DFT results

## Mo2CrWB16 in P-1
PW91 results
remark: doubtful: it includes the strain energy of another functional's geometry
mixing energy relative to MoCrB8 and MoWB8 in the C2/m structure: 5.343 meV atom⁻¹